Formula; Space group; Theory; Remark; Result
orthorhombic Na2CdGeO4; Pmm2; GGA-PBE; -; unit cell volume (Z = 1) 98.15 Å³
tetragonal GeBi2Te4; I-4m2; GGA-PBEsol; -; cell volume V (Z = 2) 456.9 Å³
monoclinic In3GaP2As2; Cm; MACE-MPA-0 (machine-learned potential); -; "unit cell volume 426.2 Å³; number of formula units Z 2; volume per atom 26.64 Å³"
rhombohedral ScInN2; R-3m; GGA-PBE; -; "unit cell volume (hexagonal axes) 146.4 Å³; number of formula units Z 3"
HfZrO4; I-4m2; vdW-DF-C09; -; cell volume V (12 atoms) 169.6 Å³
cubic LiNiAl2; Fm-3m; SCAN; -; volume of the conventional unit cell (16 atoms) 197.4 Å³
tetragonal CaMgNi4O8; I-4; r²SCAN; -; "unit-cell volume 296.8 Å³; number of formula units Z 2"
CoMnO3; R-3; optPBE-vdW; -; "unit-cell volume (hexagonal axes) 288.3 Å³; number of formula units Z 6; volume per atom 9.610 Å³"
hexagonal Ti5Ta; P-62m; PET-OMat-S (machine-learned potential); -; unit cell volume (6 atoms) 104.7 Å³
La4WSi5O18; P1; r²SCAN; -; "unit cell volume 401.8 Å³; number of formula units Z 1"
hexagonal Li2InPb; P63/mmc; r²SCAN; -; "unit cell volume 198.1 Å³; number of atoms in the cell 8; volume per atom 24.76 Å³"
Ti2MnGe; F-43m; r²SCAN; -; volume of the unit cell (Z = 4) 238.1 Å³
hexagonal Sr2NiCuAs2; P-6m2; GAM; -; "unit cell volume 140.0 Å³; number of atoms in the cell 6; volume per atom 23.33 Å³"
orthorhombic ZnTe5; Cmmm; r2SCAN+rVV10; -; volume of the conventional unit cell (Z = 2) 357.1 Å³
monoclinic Rb2CdGeSe4; C2; SevenNet-0+D3(BJ) (machine-learned potential); doubtful: it relaxed to a cell whose proportions differ from the given one's by over 8%; "volume of the conventional unit cell (Z = 6) 1491 Å³; volume per atom 31.05 Å³"
Cu3VS3; C2/m; r2SCAN+rVV10; -; "conventional cell volume (Z = 4) 444.9 Å³; volume per atom 15.89 Å³"
L12 Fe3Pt; Pm-3m; CHGNet 0.3.0 (machine-learned potential); -; "volume of the conventional unit cell 52.00 Å³; number of atoms in the cell 4"
trigonal Ge3TeI2Br2; P-3m1; r2SCAN+rVV10; -; volume of the conventional unit cell (Z = 1) 246.7 Å³
tetragonal Pd5SnP; P4/mmm; HSE; -; "unit cell volume 108.5 Å³; number of atoms in the cell 7; volume per atom 15.50 Å³"
monoclinic Mg3Zn5O8; Cm; GGA-PBE; -; "unit cell volume 412.1 Å³; number of formula units Z 2; volume per atom 12.88 Å³"
monoclinic ordered Mg0.25Zn0.75Te; Pm; MACE-MPA-0 (machine-learned potential); -; "unit cell volume 249.0 Å³; number of atoms in the cell 8"
Cd2Zn2SeTe3; Pmm2; PET-OMat-S (machine-learned potential); -; "unit cell volume 249.6 Å³; number of atoms in the cell 8"
KOH·2H2O; P4/nmm; r2SCAN+rVV10; -; "unit cell volume 154.8 Å³; number of atoms in the cell 18"
tetragonal BeGa2SiN4; I-42m; PET-OMAD-S (machine-learned potential); -; "cell volume 157.2 Å³; number of atoms in the cell 16; volume per atom 9.823 Å³"